Simulation summary

With r²SCAN+DMFT at 600 K with a fixed double counting, we obtain for orthorhombic Ga₃Mn₅ [Cmmm, #65] a magnetic-ion contribution to the states at the poorer edge of the DMFT gap (0 if there is no gap or a wide band sets it) of 0.00 % and a site-averaged persistent magnetic moment μ_Mn in DMFT of 2.89 μ_B.
Calculations on tetragonal Be₂CoFe [P4/mmm, #123] with PBEsol+DMFT at 600 K with a fixed double counting yield a magnetic-ion contribution to the states at the poorer edge of the DMFT gap (0 if there is no gap or a wide band sets it) of 0.00 %.
With PBEsol+DMFT at 600 K with a fixed double counting, we obtain for tetragonal Co₂YLuC₂ [P4̄m2, #115] (double counting: fixed, bands: pbesol, kelvin: 600) a magnetic-ion contribution to the states at the poorer edge of the DMFT gap (0 if there is no gap or a wide band sets it) of 0.00 %.
With PBEsol+DMFT at 600 K with a fixed double counting, we obtain for FeRu2 [Cmcm] (double counting: fixed, bands: pbesol, kelvin: 600) a magnetic-ion contribution to the states at the poorer edge of the DMFT gap (0 if there is no gap or a wide band sets it) of 0.00 %.
Calculations on hexagonal MoBaO₃ [P6₃/mmc, #194] (double counting: following, bands: pbesol, kelvin: 600) with PBEsol+DMFT at 600 K yield a magnetic-ion contribution to the states at the poorer edge of the DMFT gap (0 if there is no gap or a wide band sets it) of 0.00 %.
With r²SCAN+DMFT at 600 K with a fixed double counting, we obtain for MnAs [P63/mmc] (double counting: fixed, kelvin: 600) a magnetic-ion contribution to the states at the poorer edge of the DMFT gap (0 if there is no gap or a wide band sets it) of 0.00 %.
Calculations on monoclinic PdFe₂Sb₆ [P2₁, #4] (double counting: fixed, bands: r2scan, kelvin: 400) with r²SCAN+DMFT at 400 K with a fixed double counting yield a magnetic-ion contribution to the states at the poorer edge of the DMFT gap (0 if there is no gap or a wide band sets it) of 0.00 %.
With PBEsol+DMFT at 600 K, we obtain for rhombohedral Nb₄Cu₃Ba₇O₂₁ [R3, #146] (double counting: following, bands: pbesol, kelvin: 600) a magnetic-ion contribution to the states at the poorer edge of the DMFT gap (0 if there is no gap or a wide band sets it) of 0.00 %.
With PBEsol+DMFT at 600 K with a fixed double counting, we obtain for tetragonal Fe₂ThGeC [P4mm, #99] a magnetic-ion contribution to the states at the poorer edge of the DMFT gap (0 if there is no gap or a wide band sets it) of 0.00 %.
Calculations on rhombohedral IrFe₃Si₄ [R3, #146] with r²SCAN+DMFT at 600 K with a fixed double counting yield a magnetic-ion contribution to the states at the poorer edge of the DMFT gap (0 if there is no gap or a wide band sets it) of 0.00 %.
Calculations on hexagonal Mn₅Si₃ [P6₃/mcm, #193] (double counting: fixed, kelvin: 600) with r²SCAN+DMFT at 600 K with a fixed double counting yield a magnetic-ion contribution to the states at the poorer edge of the DMFT gap (0 if there is no gap or a wide band sets it) of 0.00 %.
With r²SCAN+DMFT at 600 K with a fixed double counting, we obtain for tetragonal Fe₄VSi₂ [P4₂/mnm, #136] (double counting: fixed, bands: r2scan, kelvin: 600) a magnetic-ion contribution to the states at the poorer edge of the DMFT gap (0 if there is no gap or a wide band sets it) of 0.00 %.